Simulation summary

Compound; Space group; System; Method; Remark; Result
amorphous Ga2O3; -; Ge on Ga's site, mean over sites; DFT-HSE06; "this method missed its lab check; a learned potential made the glass; only 1 of 6 sites gave a value"; "Et − EV, vertical transition 0 → -1 4.25 eV; energy separation from the vertical 0 → -1 level up to the conduction band edge -0.58 eV"
FrCaP; #129; -; r2SCAN+rVV10; -; "phosphorus 3p occupation number per atom 4.9; occupied P 3p band centre relative to the VBM -0.53 eV"
Ra4LaMn3O12; #166; -; r2SCAN+U; -; magnetic moment per atom 0.40 μ_B/atom
ZrNi6In; #123; -; DFT-r2SCAN; -; density of states at the Fermi level 0.58 per eV per atom
CrO(PO4); #9; -; r2SCAN+U shifted to the HSE06 gap; -; "refractive index along the b axis at 589 nm 2.02; principal refractive index at 589 nm (axis inclined 33° to c) 2.09; refractive index for 589 nm light polarised at an angle of 57° to the a-axis 2.17"
Sc3Pd2Ga3Si; #189; -; DFT-PBEsol; without LO-TO splitting; highest Γ-point phonon frequency 296 cm^-1
LuBr2Cl; C2; -; r2SCAN+rVV10 shifted to the HSE06 gap; -; "nc(589 nm) 1.86; refractive index at 589 nm normal to the bc plane 1.89; refractive index along the b axis at 589 nm 1.90"
Li4WO5; #79; -; HSE06+BSE; -; "lowest direct exciton binding energy 1.518 eV; energy of the lowest optically active exciton 3.805 eV; 589 nm refractive index with excitonic contributions included 2.086"